Calculated properties

MnRb<sub>4</sub>Br<sub>6</sub> (R-3c, rhombohedral) was studied in r2SCAN+U+rVV10, where its F<sub>vib</sub>(50 K) equals 14 meV/atom, its F<sub>vib</sub>(100 K) equals 5 meV/atom, its F<sub>vib</sub>(200 K) equals -28 meV/atom, its F<sub>vib</sub>(298 K) equals -74 meV/atom, its F<sub>vib</sub>(600 K) equals -258 meV/atom and its F<sub>vib</sub>(1000 K) equals -562 meV/atom. Within r2SCAN+rVV10, Sn<sub>4</sub>MgTe<sub>5</sub> (R-3m, rhombohedral) is found to have a F<sub>vib</sub>(50 K) of 15 meV/atom, a F<sub>vib</sub>(100 K) of 6 meV/atom, a F<sub>vib</sub>(200 K) of -26 meV/atom, a F<sub>vib</sub>(298 K) of -71 meV/atom, a F<sub>vib</sub>(600 K) of -252 meV/atom and a F<sub>vib</sub>(1000 K) of -553 meV/atom. Within r2SCAN, SrBa<sub>3</sub>N<sub>2</sub>F<sub>2</sub> (Cm, monoclinic) is found to have a F<sub>vib</sub>(50 K) of 29 meV/atom, a F<sub>vib</sub>(100 K) of 24 meV/atom, a F<sub>vib</sub>(200 K) of 2 meV/atom, a F<sub>vib</sub>(298 K) of -31 meV/atom, a F<sub>vib</sub>(600 K) of -175 meV/atom and a F<sub>vib</sub>(1000 K) of -425 meV/atom. MgFeO3 (R-3) was studied in r2SCAN+U, where its F<sub>vib</sub>(50 K) equals 71 meV/atom, its F<sub>vib</sub>(100 K) equals 70 meV/atom, its F<sub>vib</sub>(200 K) equals 65 meV/atom, its F<sub>vib</sub>(298 K) equals 52 meV/atom, its F<sub>vib</sub>(600 K) equals -22 meV/atom and its F<sub>vib</sub>(1000 K) equals -175 meV/atom. Within r2SCAN+rVV10, Ho<sub>2</sub>Se<sub>3</sub> (holmium(III) selenide) (Fddd, orthorhombic) is found to have a F<sub>vib</sub>(50 K) of 23 meV/atom, a F<sub>vib</sub>(100 K) of 17 meV/atom, a F<sub>vib</sub>(200 K) of -7 meV/atom, a F<sub>vib</sub>(298 K) of -43 meV/atom, a F<sub>vib</sub>(600 K) of -196 meV/atom and a F<sub>vib</sub>(1000 K) of -460 meV/atom. TiZrN (Pmmn, orthorhombic) was studied in r2SCAN, where its F<sub>vib</sub>(50 K) equals 58 meV/atom, its F<sub>vib</sub>(100 K) equals 57 meV/atom, its F<sub>vib</sub>(200 K) equals 47 meV/atom, its F<sub>vib</sub>(298 K) equals 29 meV/atom, its F<sub>vib</sub>(600 K) equals -64 meV/atom and its F<sub>vib</sub>(1000 K) equals -245 meV/atom. Within r2SCAN, CsLi<sub>2</sub>O<sub>3</sub>H<sub>3</sub> (P2<sub>1</sub>/m, monoclinic) is found to have a F<sub>vib</sub>(50 K) of 139 meV/atom, a F<sub>vib</sub>(100 K) of 137 meV/atom, a F<sub>vib</sub>(200 K) of 127 meV/atom, a F<sub>vib</sub>(298 K) of 111 meV/atom, a F<sub>vib</sub>(600 K) of 30 meV/atom and a F<sub>vib</sub>(1000 K) of -125 meV/atom. Ba<sub>4</sub>OCl<sub>6</sub> (barium oxychloride) (P6<sub>3</sub>mc, hexagonal) was studied in r2SCAN+rVV10, where its F<sub>vib</sub>(50 K) equals 25 meV/atom, its F<sub>vib</sub>(100 K) equals 19 meV/atom, its F<sub>vib</sub>(200 K) equals -5 meV/atom, its F<sub>vib</sub>(298 K) equals -41 meV/atom, its F<sub>vib</sub>(600 K) equals -194 meV/atom and its F<sub>vib</sub>(1000 K) equals -456 meV/atom. Ag2CdSnSe2S2 (Fmm2) was studied in r2SCAN+rVV10, where its F<sub>vib</sub>(50 K) equals 25 meV/atom, its F<sub>vib</sub>(100 K) equals 17 meV/atom, its F<sub>vib</sub>(200 K) equals -10 meV/atom, its F<sub>vib</sub>(298 K) equals -49 meV/atom, its F<sub>vib</sub>(600 K) equals -210 meV/atom and its F<sub>vib</sub>(1000 K) equals -483 meV/atom. Within r2SCAN, ZnMg<sub>2</sub>Sb<sub>2</sub> (Ibam, orthorhombic) is found to have a F<sub>vib</sub>(50 K) of 23 meV/atom, a F<sub>vib</sub>(100 K) of 17 meV/atom, a F<sub>vib</sub>(200 K) of -8 meV/atom, a F<sub>vib</sub>(298 K) of -44 meV/atom, a F<sub>vib</sub>(600 K) of -200 meV/atom and a F<sub>vib</sub>(1000 K) of -466 meV/atom. barium-I was studied in r2SCAN, where its F<sub>vib</sub>(50 K) equals 5 meV/atom, its F<sub>vib</sub>(100 K) equals -9 meV/atom, its F<sub>vib</sub>(200 K) equals -56 meV/atom, its F<sub>vib</sub>(298 K) equals -114 meV/atom, its F<sub>vib</sub>(600 K) equals -338 meV/atom and its F<sub>vib</sub>(1000 K) equals -695 meV/atom. Within r2SCAN+U, alpha-ferrous sulfate is found to have a F<sub>vib</sub>(50 K) of 92 meV/atom, a F<sub>vib</sub>(100 K) of 90 meV/atom, a F<sub>vib</sub>(200 K) of 82 meV/atom, a F<sub>vib</sub>(298 K) of 68 meV/atom, a F<sub>vib</sub>(600 K) of -7 meV/atom and a F<sub>vib</sub>(1000 K) of -158 meV/atom. SnZnCu<sub>2</sub>SeS<sub>3</sub> (P1, triclinic) was studied in r2SCAN, where its F<sub>vib</sub>(50 K) equals 33 meV/atom, its F<sub>vib</sub>(100 K) equals 29 meV/atom, its F<sub>vib</sub>(200 K) equals 10 meV/atom, its F<sub>vib</sub>(298 K) equals -20 meV/atom, its F<sub>vib</sub>(600 K) equals -153 meV/atom and its F<sub>vib</sub>(1000 K) equals -389 meV/atom. Within r2SCAN+U, SnIn<sub>2</sub>CoO<sub>6</sub> (R3, rhombohedral) is found to have a F<sub>vib</sub>(50 K) of 63 meV/atom, a F<sub>vib</sub>(100 K) of 61 meV/atom, a F<sub>vib</sub>(200 K) of 52 meV/atom, a F<sub>vib</sub>(298 K) of 35 meV/atom, a F<sub>vib</sub>(600 K) of -53 meV/atom and a F<sub>vib</sub>(1000 K) of -226 meV/atom. Bi<sub>2</sub>PtRuZr<sub>2</sub> (I-42d, tetragonal) was studied in r2SCAN, where its F<sub>vib</sub>(50 K) equals 26 meV/atom, its F<sub>vib</sub>(100 K) equals 21 meV/atom, its F<sub>vib</sub>(200 K) equals -1 meV/atom, its F<sub>vib</sub>(298 K) equals -34 meV/atom, its F<sub>vib</sub>(600 K) equals -180 meV/atom and its F<sub>vib</sub>(1000 K) equals -433 meV/atom. Within r2SCAN+U, gillespite-type CrCaSi<sub>4</sub>O<sub>10</sub> is found to have a F<sub>vib</sub>(50 K) of 93 meV/atom, a F<sub>vib</sub>(100 K) of 92 meV/atom, a F<sub>vib</sub>(200 K) of 84 meV/atom, a F<sub>vib</sub>(298 K) of 70 meV/atom, a F<sub>vib</sub>(600 K) of -2 meV/atom and a F<sub>vib</sub>(1000 K) of -150 meV/atom. Na3B3O5(OH)2 (Pnma) was studied in r2SCAN, where its F<sub>vib</sub>(50 K) equals 128 meV/atom, its F<sub>vib</sub>(100 K) equals 127 meV/atom, its F<sub>vib</sub>(200 K) equals 121 meV/atom, its F<sub>vib</sub>(298 K) equals 108 meV/atom, its F<sub>vib</sub>(600 K) equals 43 meV/atom and its F<sub>vib</sub>(1000 K) equals -90 meV/atom. SrLiN (P4<sub>2</sub>/mmc, tetragonal) was studied in r2SCAN, where its F<sub>vib</sub>(50 K) equals 54 meV/atom, its F<sub>vib</sub>(100 K) equals 52 meV/atom, its F<sub>vib</sub>(200 K) equals 40 meV/atom, its F<sub>vib</sub>(298 K) equals 20 meV/atom, its F<sub>vib</sub>(600 K) equals -80 meV/atom and its F<sub>vib</sub>(1000 K) equals -269 meV/atom. Cr<sub>3</sub>RbS<sub>5</sub> (C2/m, monoclinic) was studied in r2SCAN, where its F<sub>vib</sub>(50 K) equals 43 meV/atom, its F<sub>vib</sub>(100 K) equals 40 meV/atom, its F<sub>vib</sub>(200 K) equals 27 meV/atom, its F<sub>vib</sub>(298 K) equals 4 meV/atom, its F<sub>vib</sub>(600 K) equals -107 meV/atom and its F<sub>vib</sub>(1000 K) equals -312 meV/atom. Within r2SCAN, Zn3As2O6 (Pbam) is found to have a F<sub>vib</sub>(50 K) of 62 meV/atom, a F<sub>vib</sub>(100 K) of 59 meV/atom, a F<sub>vib</sub>(200 K) of 47 meV/atom, a F<sub>vib</sub>(298 K) of 26 meV/atom, a F<sub>vib</sub>(600 K) of -73 meV/atom and a F<sub>vib</sub>(1000 K) of -260 meV/atom. Within r2SCAN, MnBiS<sub>2</sub>Cl (Pnma, orthorhombic) is found to have a F<sub>vib</sub>(50 K) of 29 meV/atom, a F<sub>vib</sub>(100 K) of 24 meV/atom, a F<sub>vib</sub>(200 K) of 3 meV/atom, a F<sub>vib</sub>(298 K) of -30 meV/atom, a F<sub>vib</sub>(600 K) of -172 meV/atom and a F<sub>vib</sub>(1000 K) of -421 meV/atom. KNH2 (P21/m) was studied in r2SCAN+rVV10, where its F<sub>vib</sub>(50 K) equals 164 meV/atom, its F<sub>vib</sub>(100 K) equals 162 meV/atom, its F<sub>vib</sub>(200 K) equals 151 meV/atom, its F<sub>vib</sub>(298 K) equals 133 meV/atom, its F<sub>vib</sub>(600 K) equals 47 meV/atom and its F<sub>vib</sub>(1000 K) equals -111 meV/atom. Nd<sub>2</sub>MgTiO<sub>6</sub> (neodymium magnesium titanate) (P2<sub>1</sub>/c, monoclinic) was studied in r2SCAN, where its F<sub>vib</sub>(50 K) equals 64 meV/atom, its F<sub>vib</sub>(100 K) equals 62 meV/atom, its F<sub>vib</sub>(200 K) equals 53 meV/atom, its F<sub>vib</sub>(298 K) equals 37 meV/atom, its F<sub>vib</sub>(600 K) equals -50 meV/atom and its F<sub>vib</sub>(1000 K) equals -220 meV/atom. Within r2SCAN, RhPS (P2<sub>1</sub>3, cubic) is found to have a F<sub>vib</sub>(50 K) of 57 meV/atom, a F<sub>vib</sub>(100 K) of 56 meV/atom, a F<sub>vib</sub>(200 K) of 48 meV/atom, a F<sub>vib</sub>(298 K) of 32 meV/atom, a F<sub>vib</sub>(600 K) of -56 meV/atom and a F<sub>vib</sub>(1000 K) of -229 meV/atom. Within r2SCAN, TiGa<sub>2</sub>O<sub>5</sub> (C2/c, monoclinic) is found to have a F<sub>vib</sub>(50 K) of 70 meV/atom, a F<sub>vib</sub>(100 K) of 69 meV/atom, a F<sub>vib</sub>(200 K) of 62 meV/atom, a F<sub>vib</sub>(298 K) of 47 meV/atom, a F<sub>vib</sub>(600 K) of -33 meV/atom and a F<sub>vib</sub>(1000 K) of -194 meV/atom. AlMnBaF<sub>7</sub> (C2/c, monoclinic) was studied in r2SCAN+U, where its F<sub>vib</sub>(50 K) equals 53 meV/atom, its F<sub>vib</sub>(100 K) equals 50 meV/atom, its F<sub>vib</sub>(200 K) equals 38 meV/atom, its F<sub>vib</sub>(298 K) equals 17 meV/atom, its F<sub>vib</sub>(600 K) equals -87 meV/atom and its F<sub>vib</sub>(1000 K) equals -281 meV/atom. Within r2SCAN+rVV10, Al(OH)<sub>2</sub>At·2H<sub>2</sub>O (C2/c, monoclinic) is found to have a F<sub>vib</sub>(50 K) of 185 meV/atom, a F<sub>vib</sub>(100 K) of 183 meV/atom, a F<sub>vib</sub>(200 K) of 174 meV/atom, a F<sub>vib</sub>(298 K) of 160 meV/atom, a F<sub>vib</sub>(600 K) of 91 meV/atom and a F<sub>vib</sub>(1000 K) of -43 meV/atom. Within r2SCAN+U, BaMnO<sub>3</sub> (barium manganite) (P6<sub>3</sub>cm, hexagonal) is found to have a F<sub>vib</sub>(50 K) of 63 meV/atom, a F<sub>vib</sub>(100 K) of 61 meV/atom, a F<sub>vib</sub>(200 K) of 50 meV/atom, a F<sub>vib</sub>(298 K) of 31 meV/atom, a F<sub>vib</sub>(600 K) of -62 meV/atom and a F<sub>vib</sub>(1000 K) of -241 meV/atom. Within r2SCAN+rVV10, ZnSrCl<sub>4</sub> (I4<sub>1</sub>/a, tetragonal) is found to have a F<sub>vib</sub>(50 K) of 28 meV/atom, a F<sub>vib</sub>(100 K) of 23 meV/atom, a F<sub>vib</sub>(200 K) of 1 meV/atom, a F<sub>vib</sub>(298 K) of -32 meV/atom, a F<sub>vib</sub>(600 K) of -176 meV/atom and a F<sub>vib</sub>(1000 K) of -427 meV/atom. Within r2SCAN, Ag3MnS4 (I-42m) is found to have a F<sub>vib</sub>(50 K) of 29 meV/atom, a F<sub>vib</sub>(100 K) of 22 meV/atom, a F<sub>vib</sub>(200 K) of -4 meV/atom, a F<sub>vib</sub>(298 K) of -40 meV/atom, a F<sub>vib</sub>(600 K) of -193 meV/atom and a F<sub>vib</sub>(1000 K) of -455 meV/atom. Within r2SCAN, KSbO3-type Ir<sub>3</sub>La<sub>3</sub>O<sub>11</sub> is found to have a F<sub>vib</sub>(50 K) of 62 meV/atom, a F<sub>vib</sub>(100 K) of 60 meV/atom, a F<sub>vib</sub>(200 K) of 50 meV/atom, a F<sub>vib</sub>(298 K) of 32 meV/atom, a F<sub>vib</sub>(600 K) of -60 meV/atom and a F<sub>vib</sub>(1000 K) of -237 meV/atom. Within r2SCAN, Ir<sub>2</sub>CaP<sub>2</sub> (P3<sub>2</sub>21, trigonal) is found to have a F<sub>vib</sub>(50 K) of 43 meV/atom, a F<sub>vib</sub>(100 K) of 40 meV/atom, a F<sub>vib</sub>(200 K) of 25 meV/atom, a F<sub>vib</sub>(298 K) of 0.0 meV/atom, a F<sub>vib</sub>(600 K) of -117 meV/atom and a F<sub>vib</sub>(1000 K) of -329 meV/atom.